Calculated properties

When Nb6MoRu (Pm-3) is calculated with r2SCAN meta-GGA, the small-sphere absorption in water over the 400–700 nm range is 9.1 μm²/μm³ and the small-sphere absorption in water over the 700–1350 nm range is 3.1 μm²/μm³. We ran PBEsol+DMFT on Fe2PtAl3 (P4/mmm) (ε_[100] = -2%, uniaxial) and found that its maximum dynamically screened moment of a d shell in the paramagnetic state is 0.350 Bohr magnetons, its max. instantaneous d moment is 1.643 Bohr magnetons and its quasiparticle mass renormalisation is 1.451. We ran r²SCAN, from the optical spectrum on ordered RhSn0.5Si0.5 (Pmmn) and found that its Drude plasma energy ħω_p is 5.49 eV. We ran r2SCAN meta-GGA on Y6FeSi2S14 (P3) and found that its Si–S nearest-neighbor distance is 2.10 Å, its Fe–S nearest-neighbor distance is 2.52 Å and its Y–S nearest-neighbor distance is 2.71 Å. We ran r2SCAN meta-GGA on Hf2CoGa3 (Cm) and found that its mean atomic volume is 16 Å^3/atom. We ran r2SCAN meta-GGA on Nd2SnS4 (I-42d) (remark: 4f moments left out) and found that its net spin moment is 0.0 Bohr magnetons per atom. We ran r²SCAN+rVV10 on La6BiAs2Se3 (C2/m) and found that its Se 4p contribution to N(E_F) in states per eV per Se atom is 0.054. When ZrPd4As2 (P4_2/mnm) is calculated with r2SCAN meta-GGA, the ⟨V_Bader⟩(Zr) is 15.9 Å^3, the ⟨V_Bader⟩(Pd) is 16.6 Å^3 and the ⟨V_Bader⟩(As) is 16.8 Å^3.